First-principles data

We ran PBEsol on TiO2 (P63/mmc) and found that its unit cell volume is 289.9 Å³ and its number of formula units Z is 4. When Cu2AsSe2S (No. 36) is calculated with r²SCAN, the unit cell volume (24 atoms) is 528.4 Å³. We ran r2SCAN0 on BaTaF7 (No. 205) and found that its unit cell volume (72 atoms) is 962.6 Å³. When Ba5Cr2V3O14 (No. 1) is calculated with PBE+U, the unit cell volume (24 atoms) is 358.8 Å³ and the volume per atom is 14.95 Å³. When MgGe2O5 (No. 2) is calculated with rigid-ion Morse (force field), the unit cell volume (16 atoms) is 168.2 Å³. We ran PBE on CuAu-ordered InGaSb2 (P-4m2) and found that its unit cell volume is 132.8 Å³ and its number of formula units Z is 1. When ScZrTaO6 (No. 102) is calculated with r²SCAN, the unit cell volume is 219.2 Å³ and the number of formula units Z is 2. When zinc-blende IrN is calculated with r²SCAN, the unit cell volume (8 atoms) is 97.68 Å³. When CaAg2Cl4 (No. 65) is calculated with r2SCAN+rVV10, the unit cell volume (Z = 2) is 333.3 Å³ and the volume per atom is 23.81 Å³. When YAgAl (C2/m) is calculated with HSE06, the unit cell volume is 260.6 Å³ and the number of formula units Z is 4. We ran r2SCAN+U on PbUF6 (Cmme) and found that its unit cell volume is 514.6 Å³, its number of formula units Z is 4 and its volume per atom is 16.08 Å³. When Hf2CuAl5 (P4/mmm) is calculated with r²SCAN, the unit cell volume is 129.8 Å³, the number of formula units Z is 1 and the volume per atom is 16.22 Å³. When Na3V4O12 (No. 1) is calculated with r²SCAN, the unit cell volume is 238.6 Å³, the number of formula units Z is 1 and the volume per atom is 12.56 Å³. We ran r²SCAN on La3Pt3Si7 (No. 38) and found that its unit cell volume (Z = 2) is 497.9 Å³ and its volume per atom is 19.15 Å³. When MoNi3 (No. 47) is calculated with PBEsol, the unit cell volume is 46.19 Å³, the number of formula units Z is 1 and the volume per atom is 11.55 Å³. We ran r²SCAN on Cu2AlBSe4 (No. 82) and found that its unit cell volume is 308.5 Å³ and its number of formula units Z is 2.